Computed values

When SrAg2MnV2O8 (space group C2/c) is calculated with DFT-HSE06, the magnetic moment per formula unit is 5.00 μB. We ran OFR2 on Al4Fe5Pb (space group P4/mmm, #123) (remark: another spin order may be lower) and found that its magnetic moment is 6.18 μB per formula unit. When TlBaO2I (space group Cmcm) is calculated with DFT-HSE06, the total magnetic moment per formula unit is 0.00 μB. We ran r2SCAN+U on BO6V3 (space group Pnma, #62) and found that its magnetic moment is 6.0 μB/formula unit. We ran DFT-r2SCAN on GeNa2S3Sn (space group Cm, #8) and found that its magnetic moment per formula unit is 0.00 μB. When CuV2As2O10 (space group P21/c) is calculated with DFT-r2SCAN (remark: another spin order may be lower), the total spin moment is 1.01 μB per formula unit. We ran DFT-r2SCAN on Ni2Ga3 (space group P3m1) and found that its total spin moment is 0.00 μB per formula unit. When As2F7K9Mn2 (space group I4/mmm, #139) is calculated with DFT-r2SCAN, the net magnetic moment is 0.00 μB/formula unit.